Simulation summary

Mg3ZnO4 (space group P3m1), +2% strain applied along the [0001] axis / rigid-ion Morse (force field) / energy relative to the unstrained cell: 1.908 meV/atom / uniaxial stress, positive in tension: 2.659 GPa
BeGeN2 (0 1 0) surface (space group Pna21), 8.9 Å thick layer / r2SCAN meta-GGA / surface ionization energy: 6.20 eV